DFT results

* MgRh6Ge4 (space group P-6m2, hexagonal): r2SCAN reflectance (450 nm) 45 %, reflectance (550 nm) 50 %, reflectance (633 nm) 51 %, reflectance (650 nm) 52 %
* TiF (space group R-3m, rhombohedral), (0001)-plane biaxial strain: +2%, cell clamped out of plane: r2SCAN+D3(BJ) lowest optical phonon at the zone centre (negative if imaginary) 151.8 cm⁻¹
* Rh2RuO6 (space group P42/mnm), double counting: following, bands: pbesol, kelvin: 600: PBEsol+DMFT at 600 K magnetic ions' share of the states at the poorer edge of the gap by DMFT, taken as 0 if there is no gap or a wide band sets it 0.00 %, quasiparticle weight by DMFT 0.00
* CsLiTeI6 (space group P312, trigonal): r2SCAN+rVV10 energy above hull 88 meV/atom, cohesive energy 2.25 eV/atom, density 4.03 g/cm³, formation energy with spin-orbit coupling -0.729 eV/atom
* BaSrHgSn (space group P4/nmm): r2SCAN shear modulus 22 GPa, Young's modulus 53 GPa
* Sc6GaN7 (space group R-3, rhombohedral): PET-OMat-S (machine-learned potential) (remark: without LO-TO splitting) highest zone-center phonon 577 cm-1
* Sc2Cr4Si5 (space group Ibam, orthorhombic), (010) face, top layer Si, then Cr: r2SCAN outer atoms move out from slab middle (Si) 0.08 Å
* MgBe3TeSe3 (space group Pmn21): r2SCAN volume 20.6 Å³/atom